Calculated properties

* NbNiIr in No. 44: r2SCAN meta-GGA cell volume V 85.50 Å³, number of formula units Z 2
* TiInSeS in R3m: r2SCAN meta-GGA cell volume V (hexagonal axes) 264.8 Å³, number of atoms in the cell 12
* fangite (Tl3AsS4): HSE06+D3 cell volume V (32 atoms) 845.4 Å³
* BiCr3F12 in No. 229: PBE+U cell volume V (Z = 2) 540.2 Å³
* Cs2RbPuF6 in No. 225: r2SCAN+U cell volume V 959.6 Å³, number of formula units Z 4, volume per atom 23.99 Å³
* BeZn5Te6 in No. 156: PET-OMat-S (machine-learned potential) cell volume V (Z = 1) 341.0 Å³
* WAs in No. 62: r2SCAN meta-GGA cell volume V (Z = 4) 131.0 Å³, volume per atom 16.37 Å³
* zirconium disilicide (ZrSi2) in No. 70: DFT (PBE) cell volume V 399.6 Å³, number of formula units Z 8
* NaMoO2 in No. 166: DFT (PBE) cell volume V (hexagonal axes, Z = 3) 127.9 Å³
* Hg2CdTe2S in No. 156: r2SCAN+rVV10 cell volume V (6 atoms) 188.2 Å³, volume per atom 31.37 Å³
* CeLuIr4Si4 in No. 123: DFT (PBE) cell volume V (Z = 1) 166.6 Å³
* ScNi15Ge4 in No. 123: r2SCAN meta-GGA cell volume V (Z = 1) 225.8 Å³
* LiZnCl3 in No. 36: rev-vdW-DF2 cell volume V (20 atoms) 432.4 Å³
* Ti3Rh3As2Te in No. 44: r2SCAN meta-GGA cell volume V 317.9 Å³, number of atoms in the cell 18
* Ru4RhNi3 in No. 44: r2SCAN meta-GGA cell volume V 200.7 Å³, number of formula units Z 2
* Sn2PbCdTe4 in No. 65: DFT (PBEsol) cell volume V 485.2 Å³, number of atoms in the cell 16
* Lu2S in No. 129: r2SCAN meta-GGA cell volume V (Z = 2) 138.2 Å³
* Y2HfO4Cl2 in I4/mmm: r2SCAN+D4 cell volume V 274.7 Å³, number of formula units Z 2
* W4IrRh3 in No. 42: DFT (PBEsol) cell volume V 464.4 Å³, number of formula units Z 4
* KCr(SeO4)2 in C2/m: r2SCAN meta-GGA cell volume V 350.9 Å³, number of atoms in the cell 24
* ordered Mg0.5Zn0.5O in No. 166: PBEsol+D3 cell volume V (hexagonal axes) 225.7 Å³, number of atoms in the cell 24
* Pb3CdS4 in Imm2: HSE06 hybrid DFT cell volume V (16 atoms) 418.0 Å³
* h-ZrRuP in P-62m: DFT (PBEsol) cell volume V (Z = 3) 134.1 Å³
* ordered Sr0.5Ca0.5NiAl3 in No. 38: r2SCAN meta-GGA cell volume V (20 atoms) 381.2 Å³
* NaNO in No. 14: r2SCAN+rVV10 cell volume V 271.4 Å³, number of formula units Z 8
* C2Si in No. 156: non-SCC DFTB (tight binding) cell volume V 54.92 Å³, number of atoms in the cell 6, volume per atom 9.153 Å³
* H4GeNCl3 in R3: HSE06+D3 cell volume V (hexagonal axes, 27 atoms) 495.7 Å³, volume per atom 18.36 Å³
* TlBiO3 in No. 161: r2SCAN meta-GGA cell volume V (hexagonal axes) 467.1 Å³, number of formula units Z 6, volume per atom 15.57 Å³
* Ho2MgO4 in C2/m: r2SCAN meta-GGA cell volume V (Z = 4) 377.4 Å³
* TaNbCo3Ag in No. 160: vdW-DF2 cell volume V (hexagonal axes, 18 atoms) 272.3 Å³
* W3Re in No. 71: PET-OMat-S (machine-learned potential) cell volume V 127.2 Å³, number of formula units Z 2
* GaAl3 in No. 65: WC cell volume V 131.5 Å³, number of formula units Z 2